Computed values

| formula | space group | method | computed onset above band gap [eV] | onset of direct absorption at 10 per μm [eV] | direct absorption at 589 nm [per μm] | efficiency of an ideal solar cell 0.5 μm thick by direct absorption [%] |
|---|---|---|---|---|---|---|
| SrYCu2O5 | P4/mmm | r2SCAN shifted to the HSE06 gap | 0.61 | 1.99 | 36 | 16.5 |